HSE06+D3(BJ) predicts that a neutral niobium self-interstitial in Hf3NbS8 (No. 164) (36-site supercell) (remark: doubtful: the cells may differ in a second way, such as a distortion that only some of them made, so their differences needn't come from the stated change) has a density of states within about 0.4 eV of the Fermi level of 0.108 states/eV per atom.
r2SCAN+rVV10 gives Tl2SbSe3 (No. 12) a formation energy of -0.36 eV/atom.
hybrid DFT (HSE06) predicts that C16H20CuMo6N6O22 (No. 2) has a theoretical band gap of 3.82 eV.
r2SCAN+rVV10 gives the (023) surface of MgSb2Se4 (Cmc21) a surface energy of 0.33 J/m2.
DFT (r2SCAN) predicts that Y2Cr3O12 (Fddd) has a bulk over shear modulus of 2.40, a longitudinal sound speed of 5.61 km/s, a transverse sound speed of 2.90 km/s, a mean sound speed of 3.25 km/s, a Debye temperature of 402 K and a minimum lattice thermal conductivity of 1.1 W/(m K).
hybrid DFT (HSE06) gives a neutral rhodium-site vacancy (site 2 of 3) in La2Rh4AuAs3 (No. 115) (30-site supercell) a density of states within about 0.4 eV of the Fermi level of 0.386 states/eV per atom.
r2SCAN + SOC gives conduction electrons in BaAgSb (No. 194) (remark: The undoped crystal's own electrons and holes change the coefficient by 10 μV/K or more up to 10¹⁸ per cm³ at 300 K, up to 10¹⁹ at 600 K and up to 10²⁰ at 900 K, and the second set's often at heavier doping and lower temperature too. Those values, of which some even have their sign reversed, hang on the gap, and on giving electrons and holes the same relaxation time. r2SCAN usually makes a gap too narrow. HSE06 gives these bands a gap of 0.33 eV) a highest power factor over relaxation time (with a coefficient of at least 100 microvolt per K, 600 K) of 36 ×10¹⁰ W/(m K² s).
DFT (r2SCAN) predicts that Mg2AuAg (No. 123) has a density of states within about 0.4 eV of the Fermi level of 0.273 states/eV per atom.
DFT (r2SCAN) gives Mo2Be6C5 (R-3m) a bulk modulus of 261 GPa.
DFT (r2SCAN) predicts that Hf2NbC3 (P-3m1) has a plasma energy (a) of 4.9 eV and a plasma energy (c) of 4.7 eV.
r2SCAN with independent particles and HSE06's gap, at long wavelengths gives Nb9VO25 (I-4) (gap: HSE06, wavelength: 589, thickness: 500) a long-wave refractive index by independent particles of 2.22 and a long-wave birefringence by independent particles of 0.052.
rev-vdW-DF2 predicts that rock-salt YSb (No. 225) has an elastic constant C33 of 168 GPa, an elastic constant C44 of 24.5 GPa and an elastic constant C66 of 24.5 GPa.
hybrid DFT (HSE06) gives a slab model of the (001) surface of RhNbO4 (ca. 13 Å thick, in the ordered crystal's own setting) a theoretical band gap of 1.81 eV.
r2SCAN+rVV10 predicts that MnC6H2O4N2·2H2O (No. 2) has an elastic constant (C24) of 2.6 GPa, an elastic constant (C25) of -9.4 GPa, an elastic constant (C26) of -8.5 GPa, an elastic constant (C34) of -10.4 GPa, an elastic constant (C35) of -33.6 GPa and an elastic constant (C36) of -7.4 GPa.
hybrid DFT (HSE06) predicts that the inner-shell 3d5/2 electrons of Ru atoms in B2 RuAl has a binding energy from the Fermi level of 276.87 eV.
DFT (r2SCAN) predicts that FeNi5Sb (No. 123) has a sizes of spin moments (with spin-orbit coupling, Fe) of 3.21 μB.
MACE-MPA-0 (machine-learned potential) predicts that CoPdTi2 (No. 6) (remark: doubtful) has a formation energy of -0.40 eV/atom.
r2SCAN+rVV10 with HSE06 band edges gives TiNBr on SnS2 an electron barrier from the lower sheet into the upper of -0.422 eV.
PBEsol + SOC gives HfAu (No. 129) a superconducting temperature at other mu star (0.10) of 0.00 K and a superconducting temperature at other mu star (0.16) of 0.00 K.
MS-PBEl gives BaSrTiRuO6 (No. 216) (+1.5% uniaxial strain parallel to [111]) a theoretical band gap of 0.00 eV.
DFT (r2SCAN) predicts that ordered Na1.5Li0.5NpO3 (No. 2) has a distance to the next valence band of its spin of 0.01 eV.
r2SCAN shifted to the HSE06 gap gives BaSrGeO4 (No. 11) a refractive index at long wavelengths of 1.76, an electronic permittivity of 3.10, a refractive index at 589 nm of 1.79, a birefringence at long wavelengths of 0.051, a birefringence at 589 nm of 0.053 and a Abbe number of 48.
DFT (r2SCAN) gives ScRuCuGa (F-43m) an electrons per atom (filled shells, Sc 3d) of 1.9, a band centre from the Fermi level (filled shells, Sc 3d) of -2.46 eV, an electrons per atom (filled shells, Ru 4d) of 7.6, a band centre from the Fermi level (filled shells, Ru 4d) of -2.05 eV, an electrons per atom (filled shells, Cu 3d) of 9.7 and a band centre from the Fermi level (filled shells, Cu 3d) of -3.67 eV.
hybrid DFT (HSE06) predicts that LiEuSiO4 (No. 14) has a theoretical least direct gap of 3.64 eV.